Simulation summary

| crystal | space group | case | method | remark | enthalpy of formation [eV per atom] | measured |
|---|---|---|---|---|---|---|
| Au3Zn | I4/mmm | - | LDA | - | -0.13 | - |
| Hf2ZrS | Cmcm | - | r²SCAN | - | -0.83 | - |
| PbGe2Te3 | P21/m | - | vdW-DF2 | doubtful: it includes the strain energy of another functional's geometry | 0.01 | - |
| CaMg2Cu2Si2 | R-3m | - | r²SCAN | - | -0.33 | - |
| NaSr2LaTi4O12 | P-42m | - | r²SCAN | - | -3.38 | - |
| RhPt3Sn | Cmcm | - | r²SCAN | - | -0.25 | - |
| LiNi2Al | Fm-3m | - | r²SCAN | - | -0.37 | - |
| Ce2Br5 | P21/m | - | r²SCAN+U | - | -2.19 | - |
| chalcopyrite CdSnAs2 | I-42d | - | r²SCAN+rVV10 | - | -0.18 | formation enthalpy = -60.7 kJ/mol |
| TaSeBr | C2/m | - | vdW-DF-cx | - | -0.83 | - |
| PbFeBrCl4 | P-1 | - | r²SCAN+U+rVV10 | - | -1.06 | - |
| Na4CoIr3S8 | R-3m | - | r²SCAN | - | -0.84 | - |
| AgCNTe | Pnnm | - | r²SCAN | - | 0.34 | - |
| CaV4O8 | Cm | - | r²SCAN+U | - | -2.60 | - |
| Ti6AlSb2 | P-62m | - | r²SCAN+SOC | - | -0.47 | - |
| Hf5AgSn3 | P63/mcm | - | GGA-PBEsol | - | -0.39 | - |
| Zr4GaSi | I422 | - | PET-MAD-S 1.6 (machine-learned potential) | - | -0.69 | - |
| Ca6PtO8 | Fm-3m | - | GGA-PBEsol | - | -2.60 | - |
| Ni0.25Co0.75TiO3 | R-3 | random mixed crystal | r²SCAN+U | - | -2.50 | - |
| NiAl3O4(OH)4 | P-1 | - | r²SCAN+U | - | -2.17 | - |
| TiW2O8 | P-3m1 | - | rVV10 | - | -2.51 | - |
| Ca2Zn4AlGa3 | C222 | - | optB86b-vdW | doubtful: it includes the strain energy of another functional's geometry | -0.34 | - |
| NbPdAu | Pnma | - | r²SCAN | - | -0.34 | - |
| Ir4CuAuZn6 | C2/m | - | HSE | - | -0.27 | - |